According to DFT-r2SCAN, tetragonal ThAgAsO (P4/nmm, tetragonal) has a unit cell volume (Z = 2) of 146.7 Å³.

At the SevenNet-l3i5 (machine-learned potential) level, Mg4Sc3Ag (P4/mmm) shows a unit cell volume (8 atoms) of 175.5 Å³.

According to DFT-r2SCAN, tetragonal Ga2S3 (I4cm, tetragonal) has a unit cell volume (40 atoms) of 975.6 Å³.

At the AM05 level, P2-NaCoO2 (P63/mmc, hexagonal) shows a unit cell volume (Z = 2) of 74.97 Å³ and a volume per atom of 9.371 Å³.

At the r2SCAN+SOC level, tetragonal Mo5Ru (P4/mmm, tetragonal) shows a unit cell volume (6 atoms) of 92.23 Å³.

According to r2SCAN+rVV10, tetragonal WRh (P4/mmm, tetragonal) has a unit cell volume (Z = 1) of 29.03 Å³.

According to PET-OMAD-S (machine-learned potential), rhombohedral W4Nb3 (R-3m, rhombohedral) has a unit cell volume (hexagonal axes) of 345.1 Å³ and a number of formula units Z of 3.

At the DFT (LDA) level, orthorhombic LiAl(CN2)2 (Pnnm, orthorhombic) shows a unit cell volume (16 atoms) of 151.2 Å³ and a volume per atom of 9.450 Å³.